When a-Ge29Ga28Te26Se17 is calculated with r2SCAN+rVV10 (remark: a learned potential made the glass; this method failed its lab check; its conductivities tend to be low), the Allen-Feldman thermal conductivity (600 K) is 0.207 W/(m K).

When amorphous Hf73Y27 oxide is calculated with r2SCAN+rVV10 (remark: a learned potential made the glass; this method failed its lab check; its conductivities tend to be low), the Allen-Feldman thermal conductivity (100 K) is 0.424 W/(m K), the Allen-Feldman thermal conductivity (150 K) is 0.582 W/(m K), the Allen-Feldman thermal conductivity (200 K) is 0.698 W/(m K), the Allen-Feldman thermal conductivity (250 K) is 0.781 W/(m K), the Allen-Feldman thermal conductivity (400 K) is 0.912 W/(m K) and the Allen-Feldman thermal conductivity (500 K) is 0.952 W/(m K).

When amorphous 53.6TiO2–37.2GeO2–9.3Al2O3 (mol%) is calculated with r2SCAN+rVV10 (remark: a learned potential made the glass; this method failed its lab check; its conductivities tend to be low), the Allen-Feldman thermal conductivity (100 K) is 0.453 W/(m K), the Allen-Feldman thermal conductivity (150 K) is 0.646 W/(m K), the Allen-Feldman thermal conductivity (200 K) is 0.784 W/(m K), the Allen-Feldman thermal conductivity (250 K) is 0.885 W/(m K), the Allen-Feldman thermal conductivity (400 K) is 1.06 W/(m K) and the Allen-Feldman thermal conductivity (500 K) is 1.11 W/(m K).

When a-Sb14Ge13Te73 is calculated with r2SCAN+rVV10 (remark: a learned potential made the glass; this method failed its lab check; its conductivities tend to be low), the Allen-Feldman thermal conductivity (100 K) is 0.143 W/(m K), the Allen-Feldman thermal conductivity (150 K) is 0.149 W/(m K), the Allen-Feldman thermal conductivity (200 K) is 0.151 W/(m K), the Allen-Feldman thermal conductivity (250 K) is 0.152 W/(m K), the Allen-Feldman thermal conductivity (400 K) is 0.153 W/(m K) and the Allen-Feldman thermal conductivity (500 K) is 0.153 W/(m K).

When a-La0.61Al0.39O1.186N0.209 is calculated with r2SCAN+rVV10 (remark: a learned potential made the glass; this method failed its lab check; its conductivities tend to be low), the Allen-Feldman thermal conductivity (100 K) is 0.391 W/(m K), the Allen-Feldman thermal conductivity (150 K) is 0.535 W/(m K), the Allen-Feldman thermal conductivity (200 K) is 0.635 W/(m K), the Allen-Feldman thermal conductivity (250 K) is 0.703 W/(m K), the Allen-Feldman thermal conductivity (400 K) is 0.807 W/(m K) and the Allen-Feldman thermal conductivity (500 K) is 0.839 W/(m K).

We ran r2SCAN+rVV10 on a-Al0.62Hf0.38O1.25N0.293 (remark: a learned potential made the glass; this method failed its lab check; its conductivities tend to be low) and found that its Allen-Feldman thermal conductivity (600 K) is 1.12 W/(m K).

We ran r2SCAN+rVV10 on a-Ge6Se60Te34 (remark: a learned potential made the glass; this method failed its lab check; its conductivities tend to be low) and found that its Allen-Feldman thermal conductivity (100 K) is 0.124 W/(m K), its Allen-Feldman thermal conductivity (150 K) is 0.129 W/(m K), its Allen-Feldman thermal conductivity (200 K) is 0.130 W/(m K), its Allen-Feldman thermal conductivity (250 K) is 0.131 W/(m K), its Allen-Feldman thermal conductivity (400 K) is 0.132 W/(m K) and its Allen-Feldman thermal conductivity (500 K) is 0.132 W/(m K).

We ran r2SCAN+rVV10 on amorphous Ge36Sb26Se38 (remark: a learned potential made the glass; this method failed its lab check; its conductivities tend to be low) and found that its Allen-Feldman thermal conductivity (600 K) is 0.174 W/(m K).

When amorphous 52.1ZrO2–43.8TiO2–4.2La2O3 (mol%) is calculated with r2SCAN+rVV10 (remark: a learned potential made the glass; this method failed its lab check; its conductivities tend to be low), the Allen-Feldman thermal conductivity (600 K) is 1.21 W/(m K).

When a-Hf0.73Al0.27O0.932N0.622 is calculated with r2SCAN+rVV10 (remark: a learned potential made the glass; this method failed its lab check; its conductivities tend to be low), the Allen-Feldman thermal conductivity (100 K) is 0.365 W/(m K), the Allen-Feldman thermal conductivity (150 K) is 0.506 W/(m K), the Allen-Feldman thermal conductivity (200 K) is 0.621 W/(m K), the Allen-Feldman thermal conductivity (250 K) is 0.708 W/(m K), the Allen-Feldman thermal conductivity (400 K) is 0.858 W/(m K) and the Allen-Feldman thermal conductivity (500 K) is 0.907 W/(m K).

We ran r2SCAN+rVV10 on amorphous 49TiO2–18.7Nb2O5–21.9SiO2–10.3Al2O3 (mol%) (remark: a learned potential made the glass; this method failed its lab check; its conductivities tend to be low) and found that its Allen-Feldman thermal conductivity (100 K) is 0.454 W/(m K), its Allen-Feldman thermal conductivity (150 K) is 0.644 W/(m K), its Allen-Feldman thermal conductivity (200 K) is 0.780 W/(m K), its Allen-Feldman thermal conductivity (250 K) is 0.879 W/(m K), its Allen-Feldman thermal conductivity (400 K) is 1.05 W/(m K) and its Allen-Feldman thermal conductivity (500 K) is 1.11 W/(m K).

We ran r2SCAN+rVV10 on amorphous 75SiO2–25ZrO2 (mol%) (remark: a learned potential made the glass; this method failed its lab check; its conductivities tend to be low) and found that its Allen-Feldman thermal conductivity (600 K) is 0.884 W/(m K).

When a-Hf0.85Si0.15O0.959N0.694 is calculated with r2SCAN+rVV10 (remark: a learned potential made the glass; this method failed its lab check; its conductivities tend to be low), the Allen-Feldman thermal conductivity (100 K) is 0.381 W/(m K), the Allen-Feldman thermal conductivity (150 K) is 0.511 W/(m K), the Allen-Feldman thermal conductivity (200 K) is 0.614 W/(m K), the Allen-Feldman thermal conductivity (250 K) is 0.692 W/(m K), the Allen-Feldman thermal conductivity (400 K) is 0.825 W/(m K) and the Allen-Feldman thermal conductivity (500 K) is 0.868 W/(m K).

When a-Al0.82Si0.12Hf0.06O0.636N0.636 is calculated with r2SCAN+rVV10 (remark: a learned potential made the glass; this method failed its lab check; its conductivities tend to be low), the Allen-Feldman thermal conductivity (600 K) is 1.62 W/(m K).

We ran r2SCAN+rVV10 on a-Ge48As13Te39 (remark: a learned potential made the glass; this method failed its lab check; its conductivities tend to be low) and found that its Allen-Feldman thermal conductivity (600 K) is 0.178 W/(m K).

We ran r2SCAN+rVV10 on a-Si15Sb9Te76 (remark: a learned potential made the glass; this method failed its lab check; its conductivities tend to be low) and found that its Allen-Feldman thermal conductivity (100 K) is 0.110 W/(m K), its Allen-Feldman thermal conductivity (150 K) is 0.114 W/(m K), its Allen-Feldman thermal conductivity (200 K) is 0.115 W/(m K), its Allen-Feldman thermal conductivity (250 K) is 0.116 W/(m K), its Allen-Feldman thermal conductivity (400 K) is 0.117 W/(m K) and its Allen-Feldman thermal conductivity (500 K) is 0.117 W/(m K).

When a-As12Ge33Se55 is calculated with r2SCAN+rVV10 (remark: a learned potential made the glass; this method failed its lab check; its conductivities tend to be low), the Allen-Feldman thermal conductivity (100 K) is 0.147 W/(m K), the Allen-Feldman thermal conductivity (150 K) is 0.158 W/(m K), the Allen-Feldman thermal conductivity (200 K) is 0.163 W/(m K), the Allen-Feldman thermal conductivity (250 K) is 0.165 W/(m K), the Allen-Feldman thermal conductivity (400 K) is 0.168 W/(m K) and the Allen-Feldman thermal conductivity (500 K) is 0.169 W/(m K).

We ran r2SCAN+rVV10 on amorphous 54La2O3–24Y2O3–22Al2O3 (mol%) (remark: a learned potential made the glass; this method failed its lab check; its conductivities tend to be low) and found that its Allen-Feldman thermal conductivity (600 K) is 0.840 W/(m K).

We ran r2SCAN+rVV10 on a-Si65H35 (2.146 g/cm3) (remark: a learned potential made the glass; this method failed its lab check; its conductivities tend to be low) and found that its Allen-Feldman thermal conductivity (100 K) is 0.337 W/(m K), its Allen-Feldman thermal conductivity (150 K) is 0.430 W/(m K), its Allen-Feldman thermal conductivity (200 K) is 0.489 W/(m K), its Allen-Feldman thermal conductivity (250 K) is 0.527 W/(m K), its Allen-Feldman thermal conductivity (400 K) is 0.583 W/(m K) and its Allen-Feldman thermal conductivity (500 K) is 0.600 W/(m K).

When amorphous 71.7TiO2–21.4ZrO2–7Ta2O5 (mol%) is calculated with r2SCAN+rVV10 (remark: a learned potential made the glass; this method failed its lab check; its conductivities tend to be low), the Allen-Feldman thermal conductivity (100 K) is 0.463 W/(m K), the Allen-Feldman thermal conductivity (150 K) is 0.681 W/(m K), the Allen-Feldman thermal conductivity (200 K) is 0.842 W/(m K), the Allen-Feldman thermal conductivity (250 K) is 0.958 W/(m K), the Allen-Feldman thermal conductivity (400 K) is 1.15 W/(m K) and the Allen-Feldman thermal conductivity (500 K) is 1.21 W/(m K).

We ran r2SCAN+rVV10 on amorphous 34.2B2O3–34.9MgO–17.4SiO2–13.4CaO (mol%) (remark: a learned potential made the glass; this method failed its lab check; its conductivities tend to be low) and found that its Allen-Feldman thermal conductivity (600 K) is 0.993 W/(m K).

When a-C89Si11 (3.020 g/cm3) is calculated with r2SCAN+rVV10 (remark: a learned potential made the glass; this method failed its lab check; its conductivities tend to be low), the Allen-Feldman thermal conductivity (600 K) is 2.42 W/(m K).

We ran r2SCAN+rVV10 on a-Hf0.74Al0.26O1.055N0.543 (remark: a learned potential made the glass; this method failed its lab check; its conductivities tend to be low) and found that its Allen-Feldman thermal conductivity (600 K) is 0.955 W/(m K).

When amorphous 21ZrO2–10SiO2–69TeO2 (mol%) is calculated with r2SCAN+rVV10 (remark: a learned potential made the glass; this method failed its lab check; its conductivities tend to be low), the Allen-Feldman thermal conductivity (100 K) is 0.295 W/(m K), the Allen-Feldman thermal conductivity (150 K) is 0.384 W/(m K), the Allen-Feldman thermal conductivity (200 K) is 0.446 W/(m K), the Allen-Feldman thermal conductivity (250 K) is 0.491 W/(m K), the Allen-Feldman thermal conductivity (400 K) is 0.563 W/(m K) and the Allen-Feldman thermal conductivity (500 K) is 0.587 W/(m K).

We ran r2SCAN+rVV10 on a-Al0.9Sc0.1O0.965N0.357 (remark: a learned potential made the glass; this method failed its lab check; its conductivities tend to be low) and found that its Allen-Feldman thermal conductivity (600 K) is 1.83 W/(m K).

We ran r2SCAN+rVV10 on a-As7Sb7Te86 (remark: a learned potential made the glass; this method failed its lab check; its conductivities tend to be low) and found that its Allen-Feldman thermal conductivity (100 K) is 0.138 W/(m K), its Allen-Feldman thermal conductivity (150 K) is 0.143 W/(m K), its Allen-Feldman thermal conductivity (200 K) is 0.145 W/(m K), its Allen-Feldman thermal conductivity (250 K) is 0.146 W/(m K), its Allen-Feldman thermal conductivity (400 K) is 0.147 W/(m K) and its Allen-Feldman thermal conductivity (500 K) is 0.147 W/(m K).